Sr6MnIn(BO3)6 [P-1]
functional: r²SCAN+U
isochoric specific heat at 298 K: 0.516 J/(g K)

BaMg3(CO3)4 [R32]
functional: r2SCAN
isochoric specific heat at 298 K: 0.685 J/(g K)

Al3CrO6 [Pc]
functional: r²SCAN+U
isochoric specific heat at 298 K: 0.707 J/(g K)

chalcopyrite CuInTe2
functional: r²SCAN+rVV10
isochoric specific heat at 298 K: 0.223 J/(g K)

NiSeO4 [Cmcm]
functional: r²SCAN+U
isochoric specific heat at 298 K: 0.536 J/(g K)

Ac2(CN2)S2 [C2/m]
functional: r2SCAN
isochoric specific heat at 298 K: 0.251 J/(g K)

AgHgSI [P2_12_12_1]
functional: r²SCAN+rVV10
isochoric specific heat at 298 K: 0.204 J/(g K)

Ag2Al2Se3S [C2]
functional: r2SCAN
isochoric specific heat at 298 K: 0.339 J/(g K)

Na2MgGeO4 [Pc]
functional: r2SCAN
isochoric specific heat at 298 K: 0.738 J/(g K)

YZnAsO [P4/nmm]
functional: r2SCAN
isochoric specific heat at 298 K: 0.363 J/(g K)

Sr2ZnP2 [Cmc2_1]
functional: r²SCAN+rVV10
isochoric specific heat at 298 K: 0.387 J/(g K)

Zn2SnSe4 [I-42m]
functional: r²SCAN+rVV10
isochoric specific heat at 298 K: 0.294 J/(g K)

Rb2CaH4 [I4/mmm]
functional: r2SCAN
isochoric specific heat at 298 K: 0.563 J/(g K)

PbSeO4 [P2_1/c]
functional: r2SCAN
isochoric specific heat at 298 K: 0.327 J/(g K)

PdCrF6 [P-1]
functional: r²SCAN+U
isochoric specific heat at 298 K: 0.599 J/(g K)

SrHf(BO3)2 [R-3]
functional: r2SCAN
isochoric specific heat at 298 K: 0.422 J/(g K)

Ba2SnS4 [P2_1/c]
functional: r²SCAN+rVV10
isochoric specific heat at 298 K: 0.312 J/(g K)

C5H6O4 [P-1]
functional: r²SCAN+rVV10
isochoric specific heat at 298 K: 1.13 J/(g K)

SrCoGe2O6 [C2/c]
functional: r²SCAN+U
isochoric specific heat at 298 K: 0.486 J/(g K)

VSbO4 [P2_1/c]
functional: r2SCAN
isochoric specific heat at 298 K: 0.458 J/(g K)

itsiite (Ba2CaSi4B2O14)
functional: r2SCAN
isochoric specific heat at 298 K: 0.533 J/(g K)

3R-MoSe2 [R3m]
functional: r²SCAN+rVV10
isochoric specific heat at 298 K: 0.269 J/(g K)

ordered Mg0.5Cd0.25Zn0.25S [I-42m]
functional: r2SCAN
isochoric specific heat at 298 K: 0.503 J/(g K)

Li2SiO3 [Cmc2_1]
functional: r2SCAN
isochoric specific heat at 298 K: 1.08 J/(g K)